crystal, space group, case, method, remark, result
Sb1 Ti1 Zr1, Pnma, 121Sb Mössbauer spectrum, r²SCAN, -, "δ_IS (Sb, rel. to InSb) 2.44 mm/s; Sb quadrupole coupling constant -1.75 mm/s; antimony electric field gradient (V_zz) 3.98 ×10²¹ V/m²; η of the EFG at Sb 0.13"
CaCuPuSe3, Cmcm, -, r²SCAN, -, electron effective mass 9.80 mₑ
double perovskite Cs2AgAuCl6, I4/mmm, -, HSE, -, theoretical band gap E_g 1.0 eV
MgCN2 (magnesium cyanamide), P63/mmc, interstitial Mg, r²SCAN with HSE06 band edges, -, (2+/+) thermodynamic transition level above the valence band edge 2.06 eV; (2+/+) thermodynamic transition level below the conduction band edge 2.91 eV
Ca(SCN)2·4H2O, P3221, -, r²SCAN+rVV10, -, root-mean-square displacement of nitrogen along the c axis at 298 K 0.165 angstrom; u_rms of N perpendicular to c at 298 K 0.190 angstrom; root-mean-square displacement of hydrogen along the c axis at 298 K 0.229 angstrom; u_rms of H perpendicular to c at 298 K 0.208 angstrom; root-mean-square displacement of sulfur along the c axis at 298 K 0.165 angstrom; u_rms of S perpendicular to c at 298 K 0.154 angstrom
Sb1 Y4 Zn1, F-43m, -, r²SCAN, -, Fermi-level density of states g(E_F) in the presence of SOC 0.68 per eV per atom
Mn1 Nb2 W1, Fm-3m, -, r²SCAN, -, Fermi-level density of states g(E_F) in the presence of SOC 0.62 per eV per atom; binding energy per atom relative to free atoms (SOC included) 5.82 eV per atom
Ca2 O6 Pt1 Sn1, P21/c, "O-site vacancy, 4e (0.14, 0.2, 0.45), under optimal growth conditions for forming this defect", r²SCAN with HSE06 band edges, -, formation energy E_f of the defect with charge +2 for a Fermi level at the top of the valence band 0.65 eV; formation energy E_f of the defect with charge +1 for a Fermi level at the top of the valence band 1.09 eV; formation energy E_f of the defect with charge 0 for a Fermi level at the top of the valence band 2.20 eV; formation energy E_f of the defect with charge -1 for a Fermi level at the top of the valence band 4.66 eV; formation energy E_f of the defect with charge -2 for a Fermi level at the top of the valence band 7.43 eV
Bi2ZnB2O7 (bismuth zinc oxyborate), Pba2, -, HSE, -, C33 176 GPa; C44 56.8 GPa; C66 49.5 GPa
Ba1 Mn2 O5 Pr1, P4/mmm, -, r²SCAN, -, ΔH_f -2.8 eV per atom
Br1 La5 Sb3, P63/mcm, -, r²SCAN+rVV10, -, real relative permittivity (n² − k²) at 633 nm 4.1; imaginary part of the relative permittivity at 633 nm 5.7
Ba2 Ir1 O4, I4/mmm, +0.5% equibiaxial strain in (110), r²SCAN, -, volume 15 Å³/atom
AuCu5, -, "(10-10) film, about 12 Å thick ({11-20} on the underlying hexagonal axes), with Ag for the outermost Cu", SOGGA, -, theoretical band gap E_g 0.0 eV
Hg4 Mg1 Se2 Te3, R3m, -, MACE-MPA-0 (machine-learned potential), -, ΔH_f -0.4 eV per atom
Hf3In, I4/mmm, -, r²SCAN, -, average interband ε₂ between 800 and 2500 nm 38
CH3Cl3Sn, Pnma, 2 GPa, LDA, doubtful, directional harmonic mean hole mass ⟨1/m_h*⟩⁻¹ 1.580 mₑ